Calculated properties

CoNbI6 (Pc); r2SCAN+U+rVV10; conventional cell volume 599.8 Å³; number of formula units Z 2
Sc3GaO (Pmmm); DFT-PBEsol; cell volume V (5 atoms) 81.74 Å³; volume per atom 16.35 Å³
chalcopyrite CdSnP2 (I-42d); PBE+D3; volume of the unit cell 403.4 Å³; number of formula units Z 4; volume per atom 25.21 Å³
Li<sub>6</sub>Ac<sub>2</sub>As<sub>3</sub>P (Cm, #8); DFT-PBEsol; unit cell volume 468.4 Å³; number of formula units Z 2
intermetallic VNi<sub>6</sub>Cd (P4/mmm, #123); N12; unit-cell volume (8 atoms) 92.99 Å³
Sr<sub>3</sub>Co<sub>2</sub>O<sub>5</sub>Cl<sub>2</sub> (Ccce, #68); r2SCAN+U+rVV10; unit cell volume 728.6 Å³; number of formula units Z 4; volume per atom 15.18 Å³
Sr2NbAuO6 (Fm-3m, no. 225); DFT-PBE; volume of the unit cell 562.9 Å³; number of atoms in the cell 40; volume per atom 14.07 Å³
cesium europium iodide CsEuI<sub>3</sub> (Pnma, #62); DFT-PBE; volume of the unit cell 1013 Å³; number of formula units Z 4
Hf<sub>4</sub>CN (P-3m1, #164); DFT-r2SCAN; volume of the unit cell 95.82 Å³; number of formula units Z 1
intermetallic Nb<sub>8</sub>Mn<sub>12</sub>Be<sub>3</sub>Zn (P2/m, #10); DFT-PBEsol; unit cell volume 300.0 Å³; number of atoms in the cell 24; volume per atom 12.50 Å³
strontium calcium aluminum oxide SrCaAl<sub>2</sub>O<sub>5</sub> (Cm, #8); DFT-r2SCAN; conventional cell volume 429.2 Å³; number of atoms in the cell 36; volume per atom 11.92 Å³
Pt4Cu5Al3 (P3m1); DFT-r2SCAN; cell volume 161.7 Å³; number of atoms in the cell 12
strontium calcium chromium oxide Sr<sub>2</sub>CaCr<sub>6</sub>O<sub>12</sub> (P-6, #174); PBE+U; unit-cell volume 239.2 Å³; number of atoms in the cell 21
Gd<sub>2</sub>Be<sub>2</sub>GeSi (P-6m2, #187); DFT-r2SCAN; cell volume V 109.1 Å³; number of formula units Z 1; volume per atom 18.19 Å³
intermetallic TaAuZn<sub>2</sub> (P4mm, #99); DFT-r2SCAN; unit-cell volume (4 atoms) 62.36 Å³
intermetallic Pt<sub>3</sub>Sn (Fm-3m, #225); DFT-PBEsol; unit cell volume 260.4 Å³; number of atoms in the cell 16